Computed values

compound & space group & case & theory & result \\
\hline
Sn4HgPbS2Te4 & Cm & - & PBEsol & lowest q = 0 optical phonon frequency ν_opt (minus sign if imaginary) 25.28 1/cm \\
rubidium ruthenium fluoride RbRu2F6 & R-3m & - & r²SCAN & calculated electronic band gap 0.00 eV \\
strontium calcium nitride SrCa2N2 & P-3m1 & for T = 300 K & r²SCAN & κ_L,a 3.3 W/m·K; κ_L,b 3.3 W/m·K; lattice part of the thermal conductivity along c 3.1 W/m·K \\
silver copper fluoride AgCuF5 & C2/c & - & r²SCAN & formation energy from the elements -1.53 eV per atom \\